Computed values

formula, symmetry, functional, remark, bulk over shear modulus, longitudinal sound speed [km/s], transverse sound speed [km/s], mean sound speed [km/s], Debye temperature [K], minimum lattice thermal conductivity [W/(m K)]
LaPtIn4, "Cmcm, orthorhombic", DFT (r2SCAN), "metallic, and in good metals electrons carry most of the heat", 2.30, 3.65, 1.92, 2.14, 221, 0.50
CuZnP, "R3m, rhombohedral", DFT (r2SCAN), -, 3.12, 4.83, 2.29, 2.57, 304, 0.82